DFT results

## ScZr2Cu in I4/mmm, no. 139
r²SCAN results
bulk modulus: 92 GPa

## BaAu2Al3 in C2/m
r²SCAN results
states at the Fermi level: 0.39 per eV per atom

## NdCoGa in Pnma, no. 62, treated as non-magnetic
r²SCAN results
formation energy: -0.3 eV per atom

## monoclinic Y4Al2O9, nitrogen dopant on an oxygen site, Wyck. 4e, frac. coords [0.43, 0.24, 0.62]
r2SCAN with HSE06 band edges results
transition level above valence band (+3/+2): 1.10 eV
transition level below conduction band (+3/+2): 4.93 eV
transition level above valence band (0/-1): 2.41 eV
transition level below conduction band (0/-1): 3.63 eV

## In3Ga3TeSe5Cl6 in P1, no. 1
Meep, on r2SCAN with the gap of HSE06 results
wire grid's extinction ratio at 193 nm: 48.7 dB
wire grid's transmittance at 193 nm: 27 %

## FePtTe3 in Pc, element: Fe
r2SCAN, calibrated results
isomer shift of ⁵⁷Fe: 0.40 mm/s

## LaY2Si6 in R-3m, no. 166
GGA-PBEsol results
volume: 19 Å³ per atom

## CdGa2TeSe3 in P1, no. 1
r2SCAN+rVV10 results
hole mass (at 11° from [11−1]): 0.27 m_e
hole mass (at 13° from the normal to the ac plane): 1.4 m_e
hole mass (at 23° from [101]): 3.0 m_e

## SrReO4Cl in C2/m, no. 12
r²SCAN results
quadrupole coupling size (Re): 294 MHz
highest NQR line (Re): 81.9 MHz
field gradient Vzz (Cl): 1.73 ×10²¹ V/m²
field gradient's asymmetry (Cl): 0.18
quadrupole coupling size (Cl): 3.42 MHz
highest NQR line (Cl): 1.72 MHz

## Co2Cu in P-3m1, no. 164
MACE-MPA-0 (machine-learned potential) results
lowest optical phonon at the zone centre (negative if imaginary): 106.2 cm⁻¹

## Ti4C3N (01-12) surface in R-3m, no. 166, a half-occupied layer of C termination above 2 Ti
r²SCAN results
outer atoms move out from slab middle (C): -0.08 Å

## Rb2PbPuTe4 in P2/m, no. 10
r2SCAN+rVV10 results
formation energy: -1.1 eV per atom

## CaMn2Ga9 in P6/mmm, no. 191
r²SCAN results
net magnetic moment: 0.0 μB per atom

## Pt2PdIn in P4/mmm, no. 123
PBEsol + spin-orbit coupling results
plasma energy: 4.0 eV
root mean square Fermi speed: 0.36 ×10⁶ m/s
coupling weighted logarithmic mean phonon energy: 11 meV
coupling weighted root mean square phonon energy: 13 meV
lambda times mean square phonon energy: 52 meV²
phonon energy below which half of lambda lies: 11 meV

## ullmannite-type IrSbSe
HSE06 + spin-orbit coupling results
undoped carriers of each sign (900 K): 4.6e+15 per cm³

## CdMnInBr5 in C2/c, no. 15
r2SCAN+U+rVV10 results
field gradient Vzz (In): 5.35 ×10²¹ V/m²
field gradient's asymmetry (In): 0.15
quadrupole coupling size (In): 99.8 MHz
highest NQR line (In): 16.6 MHz

## beta-MoGe2 in I4/mmm
r²SCAN results
mean Bader charge (Mo): 0.37 e
mean Bader charge (Ge): -0.19 e

## La3RuSb in Pnma, no. 62
r2SCAN+rVV10 results
mean Bader charge (La): 1.18 e
mean Bader charge (Ru): -1.84 e
mean Bader charge (Sb): -1.69 e

## Y2RhIr3Ge4 in P-4m2, no. 115
r²SCAN results
states at Fermi level with spin-orbit coupling: 0.49 per eV per atom

## SrGeV2O8 in C2/m, no. 12
r²SCAN results
electron mass (along b): 1.5 m_e
electron mass (at 3° from a): 5.1 m_e
electron mass (at 3° from the normal to the ab plane): 21 m_e

## TaN(11-20) [P-62m] covered by monoclinic TaSe3(10-1)
r2SCAN+rVV10 results
work of separation: 0.30 J/m²

## Sc3As2Te in C2/m, no. 12
GGA-PBEsol results
density of states within about 0.4 eV of the Fermi level: 0.351 states/eV per atom
shear modulus (Hill average): 53.60 GPa
Young's modulus (Hill average): 132.6 GPa
Poisson's ratio (Hill average): 0.237
longitudinal speed of sound in a polycrystal: 5.392 km/s
transverse speed of sound in a polycrystal: 3.165 km/s

## Mn3Ni4Al in I4/mmm, no. 139
r2SCAN + spin-orbit coupling results
orbital moments (spins along c, Ni): 0.042 μB
orbital moments (spins along a, Ni): 0.035 μB

## Ba2CaMnO6 in C2/c, no. 15
r2SCAN+U results
elastic constant (C11): 191 GPa
elastic constant (C12): 71.4 GPa
elastic constant (C13): 79.5 GPa
elastic constant (C22): 185 GPa
elastic constant (C23): 85.5 GPa
elastic constant (C33): 173 GPa